Calculated properties

Task: estimate the MACE-MPA-0 (machine-learned potential) result for VNbO$_4$ in Pmma.
Answer: volume of the conventional unit cell 226.4 Å³ and number of atoms in the cell 12

Task: estimate the r²SCAN+rVV10 result for Rb$_6$HgSe$_4$ in P6$_3$mc.
Answer: volume of the conventional unit cell (22 atoms) 807.8 Å³